{"formula": "monoclinic Li3Hg2SbO6", "sg": "C2/m", "xc": "DFT (r2SCAN)", "cell volume V [Å³]": 281.8, "number of atoms in the cell": 24, "volume per atom [Å³]": 11.74}
{"formula": "tetragonal Ag3BiS4", "sg": "I-42m", "xc": "DFT (PBEsol)", "conventional cell volume [Å³]": 383.7, "number of atoms in the cell": 16, "volume per atom [Å³]": 23.98}
{"formula": "orthorhombic MnSbO4", "sg": "Cmmm", "xc": "r2SCAN+rVV10", "unit cell volume (Z = 2) [Å³]": 134.4}
{"formula": "rock-salt SnSe", "sg": "Fm-3m", "xc": "CHGNet 0.3.0 (machine-learned potential)", "unit cell volume (8 atoms) [Å³]": 222.7}
{"formula": "rhombohedral LiOCN", "sg": "R3m", "xc": "DFT (r2SCAN)", "cell volume V (hexagonal axes, 12 atoms) [Å³]": 129.2, "volume per atom [Å³]": 10.77}
{"formula": "cubic Pr3Sb5O12", "sg": "I-43m", "xc": "DFT (r2SCAN)", "volume of the unit cell (80 atoms) [Å³]": 1372}
{"formula": "tetragonal LiInSi2As4", "sg": "I-4", "xc": "r2SCANh", "unit cell volume [Å³]": 363.4, "number of formula units Z": 2}
{"formula": "B3GaAlSb5", "sg": "R3m", "xc": "hybrid DFT (HSE06)", "unit-cell volume (hexagonal axes, 30 atoms) [Å³]": 662.5}
{"formula": "monoclinic ThTiSiO6", "sg": "Cm", "xc": "DFT (r2SCAN)", "conventional cell volume (Z = 2) [Å³]": 216.5}
{"formula": "ScAu", "sg": "Pm-3m", "xc": "DFT (r2SCAN)", "unit cell volume (Z = 1) [Å³]": 38.80}
{"formula": "La2GdAg", "sg": "I4/mmm", "xc": "DFT (PBEsol)", "unit-cell volume (16 atoms) [Å³]": 464.0}
{"formula": "monoclinic Zn2Sn2Bi3As", "sg": "C2", "xc": "DFT (r2SCAN)", "unit cell volume (16 atoms) [Å³]": 513.0}
{"formula": "tetragonal ScTi3P2", "sg": "I4mm", "xc": "PET-OMAD-S (machine-learned potential)", "unit-cell volume [Å³]": 181.9, "number of formula units Z": 2}
{"formula": "CaZnBiSb", "sg": "I4/mmm", "xc": "hybrid DFT (HSE06)", "unit-cell volume (Z = 4) [Å³]": 431.8}
{"formula": "tetragonal MoNi", "sg": "P4/mmm", "xc": "DFT (PBE)", "volume of the unit cell [Å³]": 80.45, "number of formula units Z": 3}
{"formula": "tetragonal NiCu2Al", "sg": "P4/mmm", "xc": "LAK", "cell volume (Z = 1) [Å³]": 48.64}
{"formula": "rhombohedral La2MgVO6", "sg": "R-3", "xc": "r2SCAN+U", "cell volume (hexagonal axes, 30 atoms) [Å³]": 357.3}
{"formula": "HgLi3", "sg": "I4/mmm", "xc": "DFT (r2SCAN)", "cell volume (Z = 2) [Å³]": 134.9, "volume per atom [Å³]": 16.87}
{"formula": "tetragonal Sc7BiO4S8", "sg": "I4mm", "xc": "DFT (PBEsol)", "conventional cell volume [Å³]": 690.0, "number of formula units Z": 2}
{"formula": "rhombohedral Mg3S2", "sg": "R32", "xc": "DFT (PBEsol)", "unit-cell volume (hexagonal axes) [Å³]": 309.8, "number of atoms in the cell": 15}
{"formula": "cubic MnBe2", "sg": "Fd-3m", "xc": "DFT (r2SCAN)", "cell volume V [Å³]": 224.4, "number of atoms in the cell": 24, "volume per atom [Å³]": 9.350}
{"formula": "tetragonal Sc8Mg4Hf4As15Te", "sg": "P4mm", "xc": "DFT (r2SCAN)", "volume of the conventional unit cell [Å³]": 664.6, "number of atoms in the cell": 32, "volume per atom [Å³]": 20.77}
{"formula": "tetragonal TiAg2Al", "sg": "P4/mmm", "xc": "HSE12", "cell volume V (4 atoms) [Å³]": 67.40}
{"formula": "trigonal SnCd3STe3", "sg": "P3m1", "xc": "PET-OMat-S (machine-learned potential)", "conventional cell volume [Å³]": 281.6, "number of formula units Z": 1, "volume per atom [Å³]": 35.19}